Simulation summary

compound & space group & functional & remark & result \\
\hline
PbCo3(P2O7)2 & P21/c & r2SCAN+U & - & bulk modulus 99 GPa \\
amorphous Ni65Ta30B5 & - & r2SCAN meta-GGA & a learned potential made the glass; some cells are partly ordered & density 12.3 g/cm³ \\
thulium monosulfide & Fm-3m & r2SCAN meta-GGA & metallic, and in good metals electrons carry most of the heat & bulk over shear modulus 2.17; longitudinal sound speed 4.62 km/s; transverse sound speed 2.47 km/s; mean sound speed 2.75 km/s; Debye temperature 303 K; minimum lattice thermal conductivity 0.73 W/(m K) \\
HfS2I2 & C2/m & r2SCAN+rVV10 & - & field gradient Vzz (Hf) -2.76 ×10²¹ V/m²; field gradient's asymmetry (Hf) 0.02; quadrupole coupling size (Hf) 225 MHz; highest NQR line (Hf) 48.2 MHz; field gradient Vzz (I) -27.0 ×10²¹ V/m²; field gradient's asymmetry (I) 0.77 \\
Nb4Rh & R-3m & GGA-PBEsol & - & density of states within about 0.2 eV of the Fermi level 0.838 states/eV per atom; shear modulus (Hill average) 73.56 GPa; Young's modulus (Hill average) 197.3 GPa; elastic constant C11 297.4 GPa; elastic constant C12 157.2 GPa; elastic constant C13 162.2 GPa \\
CrIrRh2 & P4/mmm & r2SCAN meta-GGA & - & magnetic moment 0.00 μB/atom \\
F6SnSr & R-3 & r2SCAN meta-GGA & - & electron effective mass 0.63 m_e \\
Cs4HoPm3S8 & R-3m & r2SCAN+rVV10 & - & electron effective mass 0.51 m_e \\